Computed values

ordered Zr0.5Ti0.5Rh [Cmcm, No. 63] by r²SCAN → volume of the unit cell (16 atoms) 263.7 Å³
Mo3P5TaW [P3m1, No. 156] by LDA → volume of the unit cell (Z = 1) 142.6 Å³, volume per atom 14.26 Å³
HfN2Ta2Zr [Imma, No. 74] by r²SCAN → volume of the unit cell (24 atoms) 342.7 Å³
AlAs3Ga2O12 [C2, No. 5] by HSE06 → volume of the unit cell 604.8 Å³, number of atoms in the cell 36
Cs3AuGe4 [Pmmn] by r²SCAN+rVV10 → volume of the unit cell 568.3 Å³, number of atoms in the cell 16, volume per atom 35.52 Å³
HfS8SnZr2 [Cm, No. 8] by PBE+D3(BJ) → volume of the unit cell 529.6 Å³, number of formula units Z 2, volume per atom 22.07 Å³
CaIn3La12 [P4/mmm, No. 123] by r²SCAN → volume of the unit cell (16 atoms) 547.5 Å³
Br8I2RbU [P-1, No. 2] by r²SCAN+rVV10 → volume of the unit cell (Z = 1) 443.8 Å³
K2OSe5Sn2 [P1, No. 1] by PBEsol (remark: doubtful: it relaxed to a cell whose proportions differ from the given one's by over 8%) → volume of the unit cell 297.9 Å³, number of atoms in the cell 10, volume per atom 29.79 Å³
Ge3Sn [P2_1/m, No. 11] by PBEsol → volume of the unit cell 205.2 Å³, number of formula units Z 2, volume per atom 25.65 Å³
LaMnN3 [Cmcm] by r²SCAN → volume of the unit cell (20 atoms) 267.0 Å³, volume per atom 13.35 Å³
CoP3 skutterudite by LDA → volume of the unit cell (32 atoms) 437.8 Å³